Calculated properties

SnO2 (#61), temperature: 300 by Boltzmann equation in r2SCAN => average lattice thermal conductivity at 300 K from the Boltzmann transport equation with r2SCAN 19.35 W m-1 K-1, lattice thermal conductivity along the least conductive direction at 300 K (r2SCAN) 18.0 W m-1 K-1, κL anisotropy (max/min) at 300 K from the r²SCAN phonon BTE 1.12, ⟨Γ/ω⟩ (phonon BTE, r2SCAN, 300 K) 0.82 %, off-diagonal fraction κOD/κL at 300 K (BTE, r2SCAN) 1.98 % [measured: SnO2 (P42/mnm): thermal conductivity = 30.3 W/(m K) (ceramic, 311 K, 98% SnO2, bulk density 6.62 g/cm3)]